DFT results

When the (11-23) surface plane of Mn₂Co₄InSn [R-3m, No. 166] is calculated with DFT-r2SCAN, the surface energy σ is 1.67 J/m^2. We ran DFT-PBEsol on TlTe (thallium monotelluride) [I4/mcm, No. 140] and found that its calculated band gap is 0.00 eV. When Rb3K2AuSb2 [R-3m] is calculated with DFT-HSE06, the calculated band gap is 1.39 eV. We ran DFT-r2SCAN on ScZr2Pd2 [P4/mbm] and found that its Im ε_inter at ħω = 0.5 eV is 75, its Im ε_inter at ħω = 0.75 eV is 53, its Im ε_inter at ħω = 1 eV is 52, its Im ε_inter at ħω = 1.25 eV is 45, its Im ε_inter at ħω = 1.5 eV is 27 and its Im ε_inter at ħω = 2 eV is 19. We ran r2SCAN+U on Y₂Co(SO₄)₂(TeO₃)₂ [P-1, No. 2] and found that its Curie–Weiss temperature is -2.2 K. We ran DFT-r2SCAN on FePt₃ [C2/m, No. 12] and found that its net magnetization is 0.00 Bohr magnetons per atom. Experimentally, FePt3 (disordered, Fm-3m) has a saturation moment per atom of 1 μB (disordered by plastic deformation, 24.9 at.% Fe). We ran r2SCAN+U on Sr2CrZrO6 [I4/m] and found that its average chromium spin moment with its induced spin polarisation included is 2 μB. When KP3O8 [C2/m] is calculated with DFT-r2SCAN, the hole effective mass (harmonic mean over directions) is 2.124 m0 and the median optical transition energy E_med is 14.21 eV. When Li₄Sm₃Ge₄ [Immm, No. 71] is calculated with DFT-r2SCAN, the C44 is 38.4 GPa, the C55 is 54.6 GPa and the C66 is 67.0 GPa. When SnGe7B24 [Cm] is calculated with DFT-HSE06, the volume is 10.8 Å³ per atom. We ran DFT-r2SCAN on Y₂NbRu₃ [Cmmm, No. 65] and found that its C_abs/V of a small sphere in water (400–700 nm) is 11 μm²/μm³ and its C_abs/V of a small sphere in water (700–1350 nm) is 4.7 μm²/μm³. We ran DFT-r2SCAN on BaRuGe2 [P21/m] and found that its size of the Ru NMR quadrupolar coupling C_Q is 18.7 MHz and its highest pure quadrupole resonance frequency of ruthenium is 5.32 MHz. When amorphous Zn77W14Ga9 oxide is calculated with r2SCAN+rVV10 (remark: a learned potential made the glass), the ρ is 5.96 g/cc. When cubic Y₂Ti₂O₇ (110) covered by antifluorite Na₂Te (110) is calculated with r2SCAN+rVV10, the W_sep is 0.627 J/m^2, the shortest interfacial contact distance is 2.28 Å and the interfacial dipole energy is 0.586 eV. We ran DFT-r2SCAN on HfZn3 [Imma] and found that its shear modulus G is 43 GPa and its modulus of elasticity is 114 GPa. We ran r2SCAN + SOC on holes in LaAuO₃ [Pbcm, No. 57] and found that its S at carrier concentration 1e+18 cm⁻³ and T = 300 K is 712 uV/K, its S at carrier concentration 1e+19 cm⁻³ and T = 300 K is 514 uV/K, its S at carrier concentration 1e+20 cm⁻³ and T = 300 K is 318 uV/K and its S at carrier concentration 1e+21 cm⁻³ and T = 300 K is 132 uV/K.